Calculated properties

formula; symmetry; theory; density of states at the Fermi energy [per eV per atom]
tetragonal Co2 Sn2 Th1; P4/nmm; r2SCAN; 0.57